First-principles data

According to PET-OMat-S (machine-learned potential), SnWO5 (space group Pmn21) (remark: doubtful) has a conventional cell volume (Z = 2) of 203.9 Å³ and a volume per atom of 14.56 Å³. At the PBEsol level, O3-NaCoO2 (space group R-3m) shows a unit-cell volume (hexagonal axes) of 111.5 Å³ and a number of formula units Z of 3. At the RPBE level, KV2O4(IO3)3 (space group Ima2) (remark: it relaxed far from the starting structure) shows a conventional cell volume (76 atoms) of 1841 Å³. At the PBEsol level, TaTi3C2N2 (space group P3m1) shows a volume of the conventional unit cell (Z = 1) of 82.95 Å³. According to rev-vdW-DF2, triclinic TiCl3 (space group P-1, No. 2) has a unit-cell volume (Z = 2) of 180.4 Å³. According to r2SCAN+SOC, YCuSTe (space group P21/c) has a unit cell volume (Z = 4) of 347.9 Å³. According to r2SCAN, TiNiSi-type NbOsSi has a unit cell volume (12 atoms) of 178.9 Å³. At the r2SCAN+D4 level, rhombohedral GaO(OH) (space group R3m, No. 160) shows a unit cell volume (hexagonal axes, Z = 3) of 104.4 Å³. At the PET-OMat-S (machine-learned potential) level, tetragonal NbCr6Mo (space group P4/mmm, No. 123) shows a unit-cell volume (Z = 1) of 103.8 Å³ and a volume per atom of 12.98 Å³. According to r2SCAN, monoclinic Ti2GeWC4 (space group Cm, No. 8) has a unit cell volume of 204.2 Å³ and a number of formula units Z of 2. According to LDA, hexagonal Ru7Ag3 (space group P-6m2, No. 187) has a unit cell volume of 139.1 Å³ and a number of formula units Z of 1. According to r2SCAN, monoclinic HfZrTiNi4As4 (space group Pm, No. 6) has a unit-cell volume (Z = 1) of 169.4 Å³. At the r2SCAN+D3(BJ) level, monoclinic In3Ga3S2Te4 (space group Cm, No. 8) shows a cell volume V of 740.6 Å³ and a number of formula units Z of 2. According to r2SCAN, rhombohedral Ca4MnS5 (space group R-3m, No. 166) has a volume of the conventional unit cell (hexagonal axes) of 656.7 Å³, a number of formula units Z of 3 and a volume per atom of 21.89 Å³. According to PBEsol, Sc2AlN3 (space group C2/m) has a conventional cell volume of 246.5 Å³, a number of formula units Z of 4 and a volume per atom of 10.27 Å³. According to r2SCAN, orthorhombic Mg2TaN3 (space group Cmcm, No. 63) has a cell volume V (Z = 4) of 293.5 Å³.